DFT results

| formula | space group | method | result |
|---|---|---|---|
| Ti4Rh4Pt5 | I4/m, tetragonal | DFT (r2SCAN) | mean Bader atomic volume of titanium 8.9 Å^3; mean Bader atomic volume of rhodium 16.6 Å^3; mean Bader atomic volume of platinum 18.1 Å^3 |
| NaLi2Zr3Rh3Sn3 | Imm2, orthorhombic | HISS | lowest q = 0 optical phonon frequency ν_opt (minus sign if imaginary) 106.2 1/cm |